1. Ge2ZrTiO6 (space group Pmm2): PBEsol volume of the conventional unit cell (10 atoms) 130.7 Å³, volume per atom 13.07 Å³
2. ZrCdCu (space group P-6m2): LDA unit cell volume 49.96 Å³, number of formula units Z 1
3. BiInS<sub>2</sub> (space group P2/c): MS-B86bl cell volume V (8 atoms) 208.7 Å³
4. HgMn<sub>2</sub>Ti<sub>3</sub> (space group P4/mmm): r2SCAN unit cell volume 96.36 Å³, number of atoms in the cell 6
5. Nb<sub>2</sub>HfC<sub>2</sub> (space group Immm): r2SCAN unit cell volume 138.9 Å³, number of atoms in the cell 10, volume per atom 13.89 Å³
6. Sc2AlN3 (space group P-3m1): PBEsol unit-cell volume (Z = 1) 61.42 Å³
7. Co<sub>2</sub>Cu<sub>9</sub>Sb (space group P-3m1): r2SCAN (remark: not the ground state) unit cell volume 150.0 Å³, number of formula units Z 1
8. AlNiPtCo (space group R3m): MACE-MPA-0 (machine-learned potential) unit cell volume (hexagonal axes, Z = 3) 158.3 Å³
9. AlMnTa (space group R-3m): r2SCAN unit cell volume (hexagonal axes) 801.4 Å³, number of formula units Z 18
10. Al<sub>4</sub>PtNiCo<sub>2</sub> (space group Pmm2): HSE06 (remark: doubtful) cell volume (Z = 1) 100.1 Å³
11. BeRbSb (space group P-6m2): PBEsol unit cell volume 86.94 Å³, number of atoms in the cell 3
12. Y6Ge2Se3S (space group C2/m): r2SCAN unit cell volume (24 atoms) 580.8 Å³
13. CoAgCs<sub>2</sub>I<sub>2</sub>Cl<sub>4</sub> (space group C2/m): PBEsol cell volume V (20 atoms) 628.8 Å³
14. Cu2GeSTeSe (space group P21): PET-MAD-S 1.6 (machine-learned potential) cell volume 265.1 Å³, number of formula units Z 2
15. Pd<sub>4</sub>Cu<sub>2</sub>TiY (space group Pmm2): SevenNet-l3i5 (machine-learned potential) (remark: doubtful: it relaxed to a cell whose proportions differ from the given one's by over 8%) cell volume 128.2 Å³, number of formula units Z 1, volume per atom 16.03 Å³
16. SnCuCe (space group P6<sub>3</sub>mc): r2SCAN volume of the conventional unit cell (Z = 2) 145.7 Å³